First-principles data

Within r²SCAN, with a core hole, LaAuSb2 in P4/nmm (element: Au) is found to have a mean Au 4f7/2 binding energy with a core hole of 84.32 eV and a range of the Au 4f7/2 binding energies over the sites of 0.00 eV.